Computed values

At the r²SCAN level, Zr2Fe3Ni4 (C2/m) shows a nearest neighbours (Fe–Fe) of 2.36 Å, a nearest neighbours (Ni–Ni) of 2.43 Å and a nearest neighbours (Zr–Ni) of 2.70 Å.
According to r²SCAN, TiFe4Al (F-43m) has a nearest neighbours (Fe–Fe) of 2.37 Å, a nearest neighbours (Fe–Al) of 2.79 Å and a nearest neighbours (Ti–Fe) of 2.80 Å.
According to r²SCAN, Cu3Au6Zn2 (P-1) has a nearest neighbours (Cu–Zn) of 2.60 Å, a nearest neighbours (Cu–Au) of 2.64 Å and a nearest neighbours (Au–Zn) of 2.68 Å.
At the r²SCAN level, Dy₂CdGe₄O₁₂ (P1̄) shows a nearest neighbours (Ge–O) of 1.72 Å, a nearest neighbours (Cd–O) of 2.20 Å and a nearest neighbours (Dy–O) of 2.25 Å.